formula	symmetry	functional	result
Zn$_{2}$Pt$_{2}$Ca	I4/mmm	PBEsol	unit cell volume 182.5 Å³; number of atoms in the cell 10
GaZnAg$_{2}$	I-4m2	SOGGA11	unit cell volume 140.0 Å³; number of formula units Z 2
NiCoTi$_{2}$Sb$_{2}$	P-4m2	r²SCAN	unit cell volume (Z = 1) 101.8 Å³
cubic calcium titanate	-	LDA	unit cell volume (5 atoms) 55.18 Å³
B20 cobalt monosilicide	-	r2SCAN+D3	unit cell volume 82.96 Å³; number of formula units Z 4
ordered Sn$_{0.125}$Si$_{0.375}$Ge$_{0.5}$	P-43m	GFN1-xTB (tight binding)	unit cell volume (8 atoms) 192.6 Å³
La$_{2}$O	P6$_{3}$mc	r2SCAN+rVV10	unit cell volume 153.2 Å³; number of formula units Z 2
Au2In3Sb	R3m	PET-OMAD-S (machine-learned potential)	unit cell volume (hexagonal axes) 430.9 Å³; number of formula units Z 3; volume per atom 23.94 Å³
AlY$_{2}$Si$_{2}$	Immm	HSE06	unit cell volume (Z = 2) 202.4 Å³
HgBe$_{3}$Te$_{3}$S	R3m	PBEsol	unit cell volume (hexagonal axes, Z = 3) 543.7 Å³
PtCoFeV	Pmmm	PET-OMat-S (machine-learned potential)	unit cell volume (4 atoms) 50.35 Å³; volume per atom 12.59 Å³
Mo$_{2}$WNbSi$_{8}$	Pmmm	PBEsol	unit cell volume 162.9 Å³; number of formula units Z 1